Computed values

We ran DFT (r2SCAN) on Co (Im-3m) and found that its volume of the conventional unit cell (2 atoms) is 21.94 Å³.

When monoclinic Mg₂CdZn₃O₆ (C2) is calculated with DFT-PBE, the volume of the conventional unit cell is 310.2 Å³ and the number of formula units Z is 2.

We ran PBEsol+U on cubic Sm₂Rh₆BC (Fm3̄m) and found that its volume of the conventional unit cell is 582.4 Å³, its number of atoms in the cell is 40 and its volume per atom is 14.56 Å³.

When tetragonal Bi₂RuAlO₆ (I4/m) is calculated with MACE-MPA-0 (machine-learned potential), the volume of the conventional unit cell (Z = 2) is 236.4 Å³ and the volume per atom is 11.82 Å³.

We ran DFT-PBEsol on rhombohedral Be₃MgS₃Se (R3m) and found that its volume of the conventional unit cell (hexagonal axes) is 400.6 Å³, its number of atoms in the cell is 24 and its volume per atom is 16.69 Å³.

When Cs2NpBr6 (Fm-3m) is calculated with PET-OMat-S (machine-learned potential), the volume of the conventional unit cell (Z = 4) is 1497 Å³.

We ran DFT-PBEsol on Zr6RuS (P-1) and found that its volume of the conventional unit cell (8 atoms) is 162.3 Å³ and its volume per atom is 20.29 Å³.

We ran DFT-PBE on MnSO4 (Cc) and found that its volume of the conventional unit cell (24 atoms) is 440.2 Å³ and its volume per atom is 18.34 Å³.

When InAl3AsSb3 (R3m) is calculated with DFT (r2SCAN), the volume of the conventional unit cell (hexagonal axes) is 698.4 Å³ and the number of formula units Z is 3.

When monoclinic Ag₂CuFeO₄ (P2/m) is calculated with r2SCAN+U, the volume of the conventional unit cell is 96.64 Å³, the number of formula units Z is 1 and the volume per atom is 12.08 Å³.

We ran PET-OMAD-S (machine-learned potential) on In2Al3GaP6 (P1) and found that its volume of the conventional unit cell is 262.6 Å³ and its number of formula units Z is 1.

We ran DFT (LDA) on rhombohedral ScAsO₃ (R3m) and found that its volume of the conventional unit cell (hexagonal axes) is 207.1 Å³, its number of atoms in the cell is 15 and its volume per atom is 13.81 Å³.

We ran DFT (r2SCAN) on orthorhombic Nb₅Ge (Cmmm) and found that its volume of the conventional unit cell is 209.3 Å³ and its number of atoms in the cell is 12.

We ran DFT (r2SCAN) on rhombohedral MnPt₁₅Sc₁₆O₅₆ (R3̄m) and found that its volume of the conventional unit cell (hexagonal axes) is 2862 Å³ and its number of atoms in the cell is 264.

When BaSc3InO2 (P4/nmm) is calculated with DFT (r2SCAN), the volume of the conventional unit cell (14 atoms) is 285.2 Å³.

When MgHg3Se4 (Pm-3m) is calculated with DFT (r2SCAN), the volume of the conventional unit cell (8 atoms) is 184.2 Å³ and the volume per atom is 23.03 Å³.